crystal & space group & case & functional & remark & result & expt. \\
\hline
MgHf$_4$N$_5$(310) surface & I4/m, No. 87 & - & DFT (r2SCAN) & - & surface energy γ 1.66 J m⁻² & - \\
PtSe$_2$/WSSe vdW heterojunction & - & - & r2SCAN+rVV10 with HSE06 band edges & - & conduction-band edge of PtSe$_2$ above that of WSSe -0.721 eV & - \\
CdAlSbS & Pca2$_1$, No. 29 & - & hybrid DFT (HSE06) & - & calculated E$_g$ (direct) 1.86 eV & - \\
MgGeF6 & Fm-3m & - & DFT (r2SCAN) & - & 4s-projected electron count per Ge site in the occupied bands 0.5; normalized first moment of the occupied Ge 4s projected density of states about the VBM -6.91 eV; 4p-projected electron count per Ge site in the occupied bands 0.7; normalized first moment of the occupied Ge 4p projected density of states about the VBM -3.97 eV; 2p-projected electron count per F site in the occupied bands 5.7; normalized first moment of the occupied F 2p projected density of states about the VBM -1.72 eV & - \\
NbCu$_2$ & P6/mmm, No. 191 & - & hybrid DFT (HSE06) & - & D(E) averaged from about 0.2 eV below to about 0.2 eV above E$_F$ 0.216 states/eV per atom; average v$_F$ 6.548 10⁵ m/s; G$_{VRH}$ 89.25 GPa; E$_{Hill}$ 228.1 GPa; elastic constant C$_{11}$ 307.6 GPa; elastic constant C$_{12}$ 104.8 GPa & - \\
Mn5Fe5Si6 & Amm2 & - & DFT (r2SCAN) & - & formation energy per atom -0.34 eV/atom & - \\
Ca5GeP2 & P212121 & - & DFT (r2SCAN) & - & cell volume per atom 26.2 Å³ per atom & - \\
Au2Ga2Se3S & Pm & - & HSE06+D3 & - & crystal density 6.628 g/cm^3; nearest-neighbor distance averaged over all atoms 2.370 Å; unit-cell parameter a 4.792 Å; b 6.268 Å; c-axis length 6.695 Å; lattice parameter β (conventional cell) 91.44 degrees & - \\
Si0.9375Ge0.0625/Si0.71875Ge0.28125 on Si0.71875Ge0.28125(001) & - & - & HSE06 + spin-orbit coupling & - & conduction-band edge of Si$_{0.71875}$Ge$_{0.28125}$ above that of Si$_{0.9375}$Ge$_{0.0625}$ 0.182 eV; valence-band edge of Si$_{0.9375}$Ge$_{0.0625}$ above that of Si$_{0.71875}$Ge$_{0.28125}$ -0.128 eV; calculated E$_g$(Si$_{0.9375}$Ge$_{0.0625}$) 0.957 eV; calculated E$_g$(Si$_{0.71875}$Ge$_{0.28125}$) 1.011 eV & - \\
Hf2ZrNi2Pt2As4 & Pm & - & DFT (r2SCAN) & - & density of states at the Fermi energy 0.22 per eV per atom & - \\
Cu3Au-type Ni$_3$Pt & - & - & DFT (r2SCAN) & - & net spin moment 0.71 μ_B/atom & saturation moment per atom 0.415 μB (Cu3Au type, 0 K, ordered state) \\
Cu2ZnSnTe2Se2 & Fmm2 & - & r2SCAN+rVV10 & - & F$_{vib}$(50 K) 23 meV per atom; F$_{vib}$(100 K) 17 meV per atom; F$_{vib}$(200 K) -8 meV per atom; F$_{vib}$(298 K) -44 meV per atom; F$_{vib}$(600 K) -199 meV per atom; F$_{vib}$(1000 K) -465 meV per atom & - \\
VMnPd$_2$ & P4/mmm, No. 123 & - & DFT (r2SCAN) & - & V local moment -2.13 μ_B; Mn local moment 3.87 μ_B; Pd local moment 0.10 μ_B & - \\
BeAs$_2$ & P2$_1$/c, No. 14 & evaluated at temperature T = 300 K & DFT (r2SCAN) & - & median MFP of heat-carrying phonons 380 nm; κ-weighted median phonon speed 2.9 km s⁻¹; median phonon lifetime (heat-carrying modes) 120 ps & - \\
CaMgAg2Al2 & P-3m1 & - & DFT (r2SCAN) & - & 4d-projected electron count per Ag site in the occupied bands 9.8; Ag 4d-band center vs. E$_F$ (occupied states) -5.67 eV; 3p-projected electron count per Al site in the occupied bands 3.0; Al 3p-band center vs. E$_F$ (occupied states) -2.46 eV & - \\
ordered Ba$_{0.25}$Sr$_{0.625}$Ca$_{0.125}$ & Pbam, No. 55 & - & DFT (r2SCAN) & - & minimum strontium–calcium bond distance d$_{min}$ 4.12 Å; minimum barium–calcium bond distance d$_{min}$ 4.13 Å; minimum barium–strontium bond distance d$_{min}$ 4.20 Å & - \\
non-crystalline NiCoP (atomic ratio Ni:Co:P = 82:12:6) & - & - & DFT (r2SCAN) & a learned potential made the glass; some cells are partly ordered & harmonic vibrational heat capacity per unit mass at 500 K 0.423 J g⁻¹ K⁻¹; harmonic vibrational heat capacity per unit mass at 600 K 0.428 J g⁻¹ K⁻¹ & - \\
Sr$_3$AgHBrF$_3$ & Pmmn, No. 59 & - & DFT (r2SCAN) & - & formation energy per atom -2.65 eV/atom & - \\
Al$_2$GeS & I$\bar{4}$2d, No. 122 & - & DFT (r2SCAN) & - & electronic contribution to the dielectric constant 8.90; ε$_0$ − ε$_∞$ 3.31; real part of the refractive index 2.98; Δn 0.092; optical reflectivity at photon energies below E$_g$ 0.248; high-frequency polarizability α$_∞$ 15.2 Å³ per formula unit & - \\
Mg6ZnIn2 & P42/mnm & - & DFT (r2SCAN) & - & cell volume per atom 21.5 Å³ per atom & - \\
CuHgMn2O6 & P-1 & - & r2SCAN+U & - & modulus of rigidity 38 GPa; modulus of elasticity 106 GPa & - \\
zinc-blende ZnSe & - & V$_{\mathrm{Se}}$ & DD-RSH-CAM & - & (+2/0) charge transition level above the VBM 1.78 eV; (+2/0) charge transition level below the CBM 1.28 eV; (0/-1) charge transition level above the VBM 2.86 eV; (0/-1) charge transition level below the CBM 0.20 eV; (-1/-2) charge transition level above the VBM 2.99 eV; (-1/-2) charge transition level below the CBM 0.06 eV & - \\
CrFe2P3 & P21/c & (11-1) surface & DFT (r2SCAN) & - & E$_{vac}$ − E$_F$ 5.04 eV & - \\
Zr$_4$Zn$_3$Al(110) surface & P4/mmm, No. 123 & thickness t = 4.3 Å & DFT (r2SCAN) & - & E$_{vac}$ − E$_F$ 3.56 eV & - \\
KSeO2F & P21/m & - & DFT (r2SCAN) & - & bulk/shear modulus ratio 1.87; speed of sound (longitudinal) 3.41 km s⁻¹; shear sound velocity 1.91 km s⁻¹; Debye sound velocity v$_D$ 2.12 km s⁻¹; θ$_D$ 239 K; minimum phonon thermal conductivity 0.58 W m-1 K-1 & - \\
AgScW$_2$O$_8$ & C2/c, No. 15 & - & DFT (r2SCAN) & - & second-order elastic constant C$_{11}$ 179 GPa; second-order elastic constant C$_{12}$ 103 GPa; second-order elastic constant C$_{13}$ 102 GPa; second-order elastic constant C$_{22}$ 166 GPa; second-order elastic constant C$_{23}$ 86.4 GPa; second-order elastic constant C$_{33}$ 234 GPa & - \\
Bi2MnTe4 & R-3m & - & RPBE & it relaxed far from the starting structure; in its own antiferromagnetic order & net spin moment 0.00 μ_B/atom & - \\
SrCaMgSbAs & Cmc2$_1$, No. 36 & V$_{\mathrm{Sr}}$ & r2SCAN+rVV10 with HSE06 band edges & further charges may be stable & (+2/-1) charge transition level above the VBM 0.10 eV; (+2/-1) charge transition level below the CBM 1.46 eV; (-1/-2) charge transition level above the VBM 0.21 eV; (-1/-2) charge transition level below the CBM 1.35 eV & - \\
AgSnTeO$_6$ & C2/c, No. 15 & - & DFT (r2SCAN) & - & second-order elastic constant C$_{44}$ 28.8 GPa; second-order elastic constant C$_{55}$ 27.2 GPa; second-order elastic constant C$_{66}$ 58.7 GPa; second-order elastic constant C$_{15}$ 1.7 GPa; second-order elastic constant C$_{25}$ 2.5 GPa; second-order elastic constant C$_{35}$ 11.0 GPa & - \\
ZnFeF$_4$ & Cmmm, No. 65 & - & r2SCAN+U and HSE06 & - & electronic contribution to the dielectric constant 2.34; ε$_0$ − ε$_∞$ 4.92; real part of the refractive index 1.53; Δn 0.028; optical reflectivity at photon energies below E$_g$ 0.044; high-frequency polarizability α$_∞$ 5.25 Å³ per formula unit & - \\
Cu2Zn6Al & C2/m & - & DFT (r2SCAN) & - & magnitude of C$_Q$(Al) 7.29 MHz; maximum aluminum nuclear quadrupole resonance (NQR) frequency 2.13 MHz & - \\
Sc$_6$C$_2$PSe$_3$ & P$\bar{1}$, No. 2 & V$_{\mathrm{C}}^{0}$, 36-atom simulation cell & DFT (r2SCAN) & - & mean radial displacement of the defect's first coordination shell (positive outward) 0.207 Å; largest displacement of a host atom 0.323 Å & - \\